DFT results

O on As's site in BeZnGe2As4 (space group I-4) (in the growth that favours it most) was studied in r²SCAN with HSE06 band edges, where its ΔE_f(q = +1) with the Fermi energy at the VBM equals 4.18 eV, its ΔE_f(q = 0) with the Fermi energy at the VBM equals 3.97 eV, its ΔE_f(q = -1) with the Fermi energy at the VBM equals 4.37 eV, its ΔE_f(q = -2) with the Fermi energy at the VBM equals 5.73 eV and its ΔE_f(q = -3) with the Fermi energy at the VBM equals 7.17 eV.
SrPd2Sb (space group R-3m) was studied in r²SCAN, where its mean atomic volume equals 23.9 A^3/atom.
InMoO4F (space group C2/m) was studied in SCAN+rVV10, where its computed energy band gap equals 4.35 eV.
Within r²SCAN, TiCuGe (space group P-62m) is found to have an electron occupation of the 3d subshell per titanium atom of 3.0, an occupied Ti 3d band centre relative to E_F of -1.96 eV, an electron occupation of the 3d subshell per copper atom of 9.7, an occupied Cu 3d band centre relative to E_F of -3.97 eV, an electron occupation of the 4s subshell per germanium atom of 1.4 and an occupied Ge 4s band centre relative to E_F of -9.75 eV.
Within r²SCAN+rVV10, C26H20CoN10S2 (space group C2/m) is found to have a main component V_zz of the EFG tensor at Co of 11.9 ×10²¹ V/m², an EFG asymmetry parameter η at the Co site of 0.20, a magnitude of the Co quadrupole coupling constant of 121 MHz, a frequency of the uppermost Co NQR line of 25.9 MHz, a main component V_zz of the EFG tensor at S of 21.3 ×10²¹ V/m² and an EFG asymmetry parameter η at the S site of 0.02.
Within rSCAN, BaSrSTe (space group R3m) is found to have a mean atomic volume of 35.2 A^3/atom.
TaO2 (tantalum(IV) oxide) (space group I41/a) was studied in r²SCAN with spin–orbit coupling (remark: The undoped crystal's own electrons and holes change the coefficient by 10 μV/K or more up to 10¹⁹ per cm³ at 600 K and up to 10²⁰ at 900 K, and the second set's often at heavier doping and lower temperature too. Those values, of which some even have their sign reversed, hang on the gap, and on giving electrons and holes the same relaxation time. r2SCAN usually makes a gap too narrow. HSE06 gives these bands a gap of 1.32 eV; The holes are so heavy that they may hop rather than move in bands, which the calculation assumes), where its intrinsic Seebeck coefficient along the a axis at 600 K equals -469 uV/K, its intrinsic Seebeck coefficient along the a axis at 900 K equals -305 uV/K, its intrinsic Seebeck coefficient along the c axis at 600 K equals -83 uV/K and its intrinsic Seebeck coefficient along the c axis at 900 K equals -96 uV/K.
Within r²SCAN+rVV10, cubic Li2Se (111) on tetragonal PdSe (110) is found to have a shortest distance across the interface of 2.62 Å.
Within r²SCAN+rVV10, fcc Cu (110) on cubic Cu3TaS4 (110), coincidence cell 3 (remark: this method failed a lab check: work of separation) is found to have an ideal work of separation of 1.37 J m-2.
Cu2O(PO4) (space group Pnnm) was studied in HSE06, where its computed direct gap E_g^dir equals 1.57 eV.
Within WC, GeSc2S2Te2 (space group Imm2) (remark: doubtful: it includes the strain energy of another functional's geometry) is found to have a ΔH_f of -1.04 eV/atom.
Within r²SCAN, YAgAuZn (space group F-43m) is found to have a λ at the reflectance dip of 440 nm and a reflectivity at the dip of 30 %.
Within r²SCAN with spin–orbit coupling, La2Ni5C3 (space group P4/mbm) (remark: The undoped crystal's own electrons and holes change the coefficient by 10 μV/K or more up to 10²¹ per cm³ at 300 K, up to 10²¹ at 600 K and up to 10²¹ at 900 K, and the second set's often at heavier doping and lower temperature too. Those values hang on the overlap, and on giving electrons and holes the same relaxation time. r2SCAN can close a real gap) is found to have a ratio of electrical conductivity to relaxation time at 300 K without doping of 22 ×10¹⁸ per Ω m s, a ratio of electrical conductivity to relaxation time at 600 K without doping of 33 ×10¹⁸ per Ω m s and a ratio of electrical conductivity to relaxation time at 900 K without doping of 46 ×10¹⁸ per Ω m s.
CaCuZnSi2 (space group I-4m2) was studied in r²SCAN, where its electron occupation of the 3d subshell per copper atom equals 9.7, its occupied Cu 3d band centre relative to E_F equals -3.62 eV, its electron occupation of the 3d subshell per zinc atom equals 9.9, its occupied Zn 3d band centre relative to E_F equals -7.97 eV, its electron occupation of the 3p subshell per silicon atom equals 3.7 and its occupied Si 3p band centre relative to E_F equals -3.35 eV.
Within rev-vdW-DF2, Cs2AgVS4 (space group Fddd) is found to have a ΔH_f of -1.05 eV/atom.
ScMgIr4 (space group F-43m) was studied in r²SCAN (remark: metallic, and in good metals electrons carry most of the heat), where its bulk modulus divided by modulus of rigidity equals 2.64, its longitudinal wave speed c_L equals 4.89 km/s, its transverse speed of sound equals 2.45 km/s, its average sound velocity equals 2.75 km/s, its Debye temp. equals 322 K and its minimum phonon thermal conductivity equals 0.84 W m-1 K-1.